DFT results

- CaAg2Ge2 (space group P4/nmm, tetragonal): r2SCAN meta-GGA hull distance 112 meV atom⁻¹, E_coh 3.34 eV/atom, density of states at the Fermi level 0.36 per eV per atom, Sommerfeld parameter γ from the bare DOS at E_F 4.25 mJ/(mol K²), crystal density 6.45 g cm⁻³
- YScPt (space group P-62m, hexagonal): r2SCAN meta-GGA hull distance 29 meV atom⁻¹, E_coh 5.64 eV/atom, density of states at the Fermi level 1.03 per eV per atom, Sommerfeld parameter γ from the bare DOS at E_F 7.26 mJ/(mol K²), crystal density 8.06 g cm⁻³, spin-orbit-corrected formation energy per atom -1.032 eV/atom
- rhombohedral BiAlO3 (space group R3c, rhombohedral): r2SCAN meta-GGA lowest optical phonon frequency at Γ (imaginary shown as negative) 79.71 cm-1, linear CTE α_avg (300 K) 7.253 10⁻⁶/K, Grüneisen constant γ at room temperature 1.048, constant-pressure heat capacity at room temperature 95.30 J/(mol K), 298.15 K entropy 98.05 J/(mol K)
- Na2Gd2MgSi4O12F2 (space group P21/c, monoclinic): r2SCAN meta-GGA S_vib at 50 K 25 J/(mol K), S_vib at 100 K 99 J/(mol K), S_vib at 200 K 264 J/(mol K), S_vib at 298 K 409 J/(mol K), S_vib at 600 K 731 J/(mol K), S_vib at 1000 K 1005 J/(mol K)
- Ni4Ag5 (space group I4/mmm, tetragonal), keeping the Ni4Cu5 lattice: PBEsol+DMFT linear specific heat coefficient γ 26.163 mJ/(mol K²)
- silver triflate (AgCSO3F3) (space group R-3, rhombohedral): r2SCAN+rVV10 C_V at 50 K 56.7 J/(mol K), C_V at 100 K 86.4 J/(mol K), C_V at 200 K 124.2 J/(mol K), C_V at 298 K 149.4 J/(mol K), C_V at 600 K 191.7 J/(mol K), C_V at 1000 K 210.6 J/(mol K)
- PdAgO2 (space group Pmmm, orthorhombic): PBEsol+DMFT linear specific heat coefficient γ 4.468 mJ/(mol K²)
- MnIr3 (space group P4/mmm): PBEsol+DMFT (remark: not the ground state) linear specific heat coefficient γ 24.756 mJ/(mol K²)
- Hf3V2Ga3 (space group P63/mcm, hexagonal): r2SCAN meta-GGA hull distance 0.0 meV atom⁻¹, E_coh 5.11 eV/atom, density of states at the Fermi level 0.35 per eV per atom, Sommerfeld parameter γ from the bare DOS at E_F 6.48 mJ/(mol K²), crystal density 10.17 g cm⁻³, spin-orbit-corrected formation energy per atom -0.497 eV/atom
- orthorhombic Tl-2201 (Tl2Ba2CuO6) (space group Cmce, orthorhombic): r2SCAN meta-GGA hull distance 0.0 meV atom⁻¹, E_coh 4.25 eV/atom, density of states at the Fermi level 0.08 per eV per atom, Sommerfeld parameter γ from the bare DOS at E_F 2.1 mJ/(mol K²), crystal density 7.92 g cm⁻³, spin-orbit-corrected formation energy per atom -1.586 eV/atom [expt.: Tl2Ba2CuO6 (I4/mmm): density 8.06 g/cm³]
- NbSnSSe3 (space group P3m1, trigonal): PBEsol+DMFT linear specific heat coefficient γ 10.548 mJ/(mol K²)
- Sc2RuAu (space group Fm-3m, cubic): r2SCAN meta-GGA hull distance 86 meV atom⁻¹, E_coh 5.15 eV/atom, density of states at the Fermi level 0.54 per eV per atom, Sommerfeld parameter γ from the bare DOS at E_F 5.08 mJ/(mol K²), crystal density 9.11 g cm⁻³, spin-orbit-corrected formation energy per atom -0.730 eV/atom
- Rb3KTl2Cl6 (space group C2/m): r2SCAN+rVV10 S_vib at 50 K 127 J/(mol K), S_vib at 100 K 277 J/(mol K), S_vib at 200 K 467 J/(mol K), S_vib at 298 K 582 J/(mol K), S_vib at 600 K 790 J/(mol K), S_vib at 1000 K 942 J/(mol K)
- yttrium oxyfluoride (YOF) (space group Pnma, orthorhombic): PET-OMAD-S (machine-learned potential) lowest optical phonon frequency at Γ (imaginary shown as negative) 63.99 cm-1, linear CTE α_avg (300 K) 9.007 10⁻⁶/K, Grüneisen constant γ at room temperature 0.941, constant-pressure heat capacity at room temperature 62.82 J/(mol K), 298.15 K entropy 63.93 J/(mol K)
- Cr4CoNiB4 (space group Pmmm), -1% biaxial strain in the (100) plane: PBEsol+DMFT linear specific heat coefficient γ 21.90 mJ/(mol K²)
- MgHf2Cu2 (space group P4/mbm, tetragonal): r2SCAN meta-GGA hull distance 37 meV atom⁻¹, E_coh 4.55 eV/atom, density of states at the Fermi level 0.69 per eV per atom, Sommerfeld parameter γ from the bare DOS at E_F 8.15 mJ/(mol K²), crystal density 9.63 g cm⁻³, spin-orbit-corrected formation energy per atom -0.111 eV/atom
- iron diboride (FeB2) (space group P6/mmm, hexagonal), keeping the AlB2 lattice: PBEsol+DMFT linear specific heat coefficient γ 24.561 mJ/(mol K²)
- Sc6BiP2Se3 (space group C2/m, monoclinic): r2SCAN meta-GGA hull distance 55 meV atom⁻¹, E_coh 5.04 eV/atom, density of states at the Fermi level 0.37 per eV per atom, Sommerfeld parameter γ from the bare DOS at E_F 10.6 mJ/(mol K²), crystal density 5.12 g cm⁻³, spin-orbit-corrected formation energy per atom -1.631 eV/atom
- LaIr2GeP (space group P4/nmm, tetragonal): r2SCAN meta-GGA hull distance 35 meV atom⁻¹, E_coh 6.07 eV/atom, density of states at the Fermi level 0.42 per eV per atom, Sommerfeld parameter γ from the bare DOS at E_F 4.95 mJ/(mol K²), crystal density 11.8 g cm⁻³, spin-orbit-corrected formation energy per atom -0.967 eV/atom
- Ni3Sb (space group P63/mmc): PBEsol+DMFT linear specific heat coefficient γ 12.504 mJ/(mol K²)
- Ir2B (space group P63/mmc, hexagonal): r2SCAN meta-GGA hull distance 47 meV atom⁻¹, E_coh 6.97 eV/atom, density of states at the Fermi level 0.60 per eV per atom, Sommerfeld parameter γ from the bare DOS at E_F 4.26 mJ/(mol K²), crystal density 18.48 g cm⁻³, spin-orbit-corrected formation energy per atom -0.143 eV/atom
- Ce3Nd5N8 (space group R-3m, rhombohedral): r2SCAN meta-GGA hull distance 2 meV atom⁻¹, density of states at the Fermi level 0.49 per eV per atom, Sommerfeld parameter γ from the bare DOS at E_F 18.6 mJ/(mol K²), crystal density 7.76 g cm⁻³, total magnetization excluding the 4f moments of neodymium 0.00 μB per formula unit
- La3Ni2Ge4 (space group C2/m): r2SCAN meta-GGA hull distance 0.0 meV atom⁻¹, E_coh 4.92 eV/atom, density of states at the Fermi level 0.57 per eV per atom, Sommerfeld parameter γ from the bare DOS at E_F 12.15 mJ/(mol K²), crystal density 6.90 g cm⁻³
- K2MgZn3F12 (space group R-3m, rhombohedral): r2SCAN meta-GGA hull distance 47 meV atom⁻¹, E_coh 3.64 eV/atom, density of states at the Fermi level 0.27 per eV per atom, Sommerfeld parameter γ from the bare DOS at E_F 11.3 mJ/(mol K²), crystal density 3.28 g cm⁻³